Simulation summary

| Compound | Functional | Remark | κAF at 300 K [W m⁻¹ K⁻¹] | Thermal diffusivity coefficient at 300 K [mm²/s] |
|---|---|---|---|---|
| amorphous Sb36Ge34Te30 | r2SCAN+rVV10 | a learned potential made the glass; this method failed its lab check; its conductivities tend to be low | 0.167 | 0.128 |